Computed values

formula  space group  case  expt.  method  remark  result
rhombohedral Co9LaSc2  R-3m, #166  -  -  DFT-r2SCAN  -  mass per unit volume 7.47 g/cc
Ba4SrAu3  Cc  (132) surface, ending in Ba3Sr0.5Au2 (out of Ba4SrAu3) over Ba4SrAu3 and, on the other side, ending in BaSr0.5Au (out of Ba4SrAu3) over Ba4SrAu3  -  DFT-r2SCAN  -  mean specific surface energy 0.50 J/m2; average tensile surface stress (τ11 + τ22)/2 0.2 N/m
tetragonal AuCu4Pd3  P4/mmm, #123  -  -  DFT-r2SCAN  -  PDOS(EF) of palladium 4d orbitals per eV per atom of Pd 0.20; PDOS(EF) of copper 3d orbitals per eV per atom of Cu 0.14; PDOS(EF) of gold 5d orbitals per eV per atom of Au 0.052
orthorhombic Ba2LiSi3  Fddd, #70  -  -  r2SCAN+SOC  The undoped crystal's own electrons and holes change the coefficient by 10 μV/K or more up to 10¹⁹ per cm³ at 300 K, up to 10²⁰ at 600 K and up to 10²¹ at 900 K, and the second set's often at heavier doping and lower temperature too. Those values, of which some even have their sign reversed, hang on the gap, and on giving electrons and holes the same relaxation time. r2SCAN usually makes a gap too narrow. HSE06 gives these bands a gap of 0.34 eV  intrinsic Seebeck coefficient at 300 K with DOS scattering -276 uV/K; intrinsic Seebeck coefficient at 600 K with DOS scattering -87 uV/K
rhombohedral CaRa4Se5  R-3m, #166  -  -  r2SCAN+rVV10  -  first-neighbor distance r(Ca–Se) 3.11 Å; first-neighbor distance r(Ra–Se) 3.37 Å
rhombohedral BCl12Sc7  R3, #146  -  -  DFT-r2SCAN  -  first-neighbor distance r(Sc–B) 2.32 Å; first-neighbor distance r(Sc–Cl) 2.52 Å
CdBeSe2  Pna21  Be vacancy  -  DFT-HSE06  further charges may be stable  (0/−2) charge transition level above the VBM 1.02 eV; (0/−2) charge transition level below the CBM 1.80 eV
rhombohedral LiNp3Rb3Se8  R-3m, #166  -  -  r2SCAN+rVV10  -  first-neighbor distance r(Np–Se) 2.81 Å; first-neighbor distance r(Li–Se) 2.91 Å; first-neighbor distance r(Rb–Se) 3.37 Å
orthorhombic BaCdF6Mg  Imma, #74  -  -  DFT-HSE06  -  calculated minimum direct band gap 6.65 eV; calculated SOC-corrected band gap 6.65 eV
tetragonal AgBO4Si  I-4, #82  -  -  DFT-r2SCAN  -  ΔE_hull 40 meV atom⁻¹; cohesion energy 5.80 eV atom⁻¹; mass per unit volume 4.46 g/cc
SrCa3Pd2  C2/m  -  -  r2SCAN+rVV10  -  C44 20.4 GPa; C55 15.7 GPa; C66 13.6 GPa; C15 -0.5 GPa; C25 -2.8 GPa; C35 -4.4 GPa
cubic Sr  Im-3m, #229  -  density = 2.52 g/cm³ (γ, bcc, high-temperature phase, actual measurement temperature unclear); Sr (Fm-3m): shear modulus = 6.03 GPa, bulk modulus = 11.6 GPa (298 K, isothermal); Sr (fcc, Fm-3m): Poisson's ratio = 0.28 (polycrystal); Sr (α (A1), Fm-3m): Young's modulus = 15.7 GPa (298 K)  DFT-r2SCAN  -  shear modulus 4.5 GPa; modulus of elasticity 12.0 GPa; Poisson ratio 0.33; mass per unit volume 2.61 g/cc; bulk modulus (K) 12.0 GPa; universal elastic anisotropy (AU) 13